Calculated properties

α-gadolinium metaborate, at a temperature of 600 K; DFT (r2SCAN); frequency below which heat is carried (50%): 246 cm-1; frequency below which heat is carried (90%): 862 cm-1
Ba2AsP [Cm], at a temperature of 300 K; r2SCAN+rVV10; frequency below which heat is carried (50%): 43 cm-1; frequency below which heat is carried (90%): 100 cm-1
rhombohedral lanthanum gallate, at a temperature of 300 K; DFT (r2SCAN); frequency below which heat is carried (50%): 110 cm-1; frequency below which heat is carried (90%): 453 cm-1
B2 TiRu [Pm-3m], at 600 K; DFT (r2SCAN); frequency below which heat is carried (50%): 166 cm-1; frequency below which heat is carried (90%): 261 cm-1
Ba2Se3S [P1], at 300 K; r2SCAN+rVV10; frequency below which heat is carried (50%): 33 cm-1; frequency below which heat is carried (90%): 79 cm-1
La3SbO7 [Cmcm], at a temperature of 300 K; DFT (r2SCAN); frequency below which heat is carried (50%): 54 cm-1; frequency below which heat is carried (90%): 295 cm-1
AgGa3As2Se2 [P-4m2], at 300 K; DFT (r2SCAN); frequency below which heat is carried (50%): 65 cm-1; frequency below which heat is carried (90%): 156 cm-1
NaInSi2O6 [C2/c], at 600 K; DFT (r2SCAN); frequency below which heat is carried (50%): 82 cm-1; frequency below which heat is carried (90%): 650 cm-1
MnSn2O6 [P42/mnm], at a temperature of 300 K; r2SCAN+U; frequency below which heat is carried (50%): 85 cm-1; frequency below which heat is carried (90%): 204 cm-1
Mg2NbMoO6 [R3], at 300 K; r2SCAN+U; frequency below which heat is carried (50%): 79 cm-1; frequency below which heat is carried (90%): 163 cm-1
fluorite-type PtSn2, at a temperature of 600 K; DFT (r2SCAN); frequency below which heat is carried (50%): 50 cm-1; frequency below which heat is carried (90%): 130 cm-1
brownmillerite-type dicalcium aluminate, at a temperature of 300 K; DFT (r2SCAN); frequency below which heat is carried (50%): 84 cm-1; frequency below which heat is carried (90%): 454 cm-1